[r2SCAN+rVV10] C₁₁H₁₀BrNO₂ (P2₁): convex hull distance ΔE_hull = 220 meV per atom, cohesive energy (E_coh) = 5.01 eV atom⁻¹, calculated density = 1.81 g cm⁻³
[r2SCAN+rVV10] Ba₆Rh₂AsI₃ (C2/m): convex hull distance ΔE_hull = 0.0 meV per atom, cohesive energy (E_coh) = 3.92 eV atom⁻¹, calculated density = 5.35 g cm⁻³, spin-orbit-corrected formation energy per atom = -1.214 eV atom⁻¹